At the r2SCAN with HSE06 band edges level, interstitial O in Li3NbO4 [P2/c] shows a zero phonon line (hole capture at charge -2) of 3.19 eV, a relaxation energy (hole capture at charge -2) of 1.71 eV, a mean phonon energy (hole capture at charge -2) of 48 meV, a lower bound on the Huang Rhys factor (hole capture at charge -2) of 35.5, a classical barrier to nonradiative capture (hole capture at charge -2) of 0.32 eV and an emission peak if radiative (hole capture at charge -2) of 1.48 eV.